We ran GGA-PBEsol on orthorhombic In₂TeS in Pmn2₁, No. 31 and found that its unit cell volume is 218.9 Å³ and its number of formula units Z is 2.

We ran SevenNet-0+D3(BJ) (machine-learned potential) on rhombohedral NaTlF₂ in R3̄m, No. 166 and found that its unit cell volume (hexagonal axes) is 197.1 Å³ and its number of atoms in the cell is 12.

We ran r2SCAN+D3(BJ) on orthorhombic Ag₂Cs₂SiC₃ in Pmm2, No. 25 and found that its unit cell volume is 260.9 Å³, its number of atoms in the cell is 8 and its volume per atom is 32.62 Å³.

When YCuZnAs2 in P3m1 is calculated with r²SCAN, the unit cell volume is 97.35 Å³ and the number of atoms in the cell is 5.